First-principles data

We ran HSE06+D3 on orthorhombic YTeBr (space group Pmmn) (+2% biaxial strain in the (001) plane, other dimensions held) and found that its calculated Eg is 2.22 eV. When orthorhombic MnFePtGa (space group Imm2) is calculated with r2SCAN + SOC, the magnetic anisotropy constant K is 8.86 MJ/m³ and the E_MCA is 1.5 meV per magnetic atom. We ran r2SCAN+rVV10 on Ba3MgGa (space group Cmcm) and found that its Ba 5p PDOS per atom integrated over occupied states is 6.0, its centroid of the occupied Ba 5p PDOS (EF = 0) is -14.24 eV, its Ga 4s PDOS per atom integrated over occupied states is 1.7, its centroid of the occupied Ga 4s PDOS (EF = 0) is -5.44 eV, its Ga 4p PDOS per atom integrated over occupied states is 3.3 and its centroid of the occupied Ga 4p PDOS (EF = 0) is -0.83 eV. When orthorhombic In2GaBSb4 (space group Pmm2) is calculated with WC, the N(E) within ~0.2 eV of EF is 0.053 states/eV per atom. When cubic Zr6PtSn (space group Pm-3) is calculated with r²SCAN, the average QTAIM atomic volume of Zr is 18.2 Å3, the average QTAIM atomic volume of Pt is 30.5 Å3 and the average QTAIM atomic volume of Sn is 29.4 Å3. We ran r2SCAN+rVV10 on Ca3Cu2 (space group Cmc21) (remark: metallic, and in good metals electrons carry most of the heat) and found that its bulk-to-shear modulus ratio is 2.08, its longitudinal wave velocity is 4.05 km/s, its shear-wave speed cs is 2.19 km/s, its average sound speed v_avg is 2.44 km/s, its Debye characteristic temperature is 242 K and its minimum lattice thermal conductivity κ_min is 0.52 W/(m K). We ran r2SCAN+rVV10 on orthorhombic BaSeS3 (space group Pnma) and found that its heat of formation is -1.02 eV per atom. When Ba3SnP3 (space group P21/c) (at 600 K) is calculated with r2SCAN+rVV10, the a-axis lattice thermal conductivity is 0.43 W/(m K), the lattice thermal conductivity along the b axis is 0.43 W/(m K) and the c-axis phonon thermal conductivity kph is 0.52 W/(m K). We ran r²SCAN on W5Si3 on Ga2AsSb(001) and found that its interfacial energy per unit area (γ_int) is 1.40 J m⁻². When trigonal Cm2SiAt2 (space group P-3m1) is calculated with r2SCAN+rVV10, the total DOS at the Fermi energy calculated with SOC is 0.12 per eV per atom. We ran r²SCAN on tetragonal Cr2Al (space group I4/mmm) and found that its real part of the dielectric constant at a wavelength of 633 nm is 12 and its imaginary permittivity ε″ at 633 nm is 22. We ran r²SCAN on monoclinic Rb3La2NdO6 (space group C2/m) and found that its DOS effective mass md* of the conduction band is 1.5 mₑ, its effective density of states in the conduction band at 300 K is 4.4e+19 cm^-3, its energy of the next conduction band above the lowest one is 0.62 eV, its hole mass is 3.8 mₑ, its hole density-of-states effective mass is 8.8 mₑ and its valence band effective density of states Nv at 300 K is 6.6e+20 cm^-3.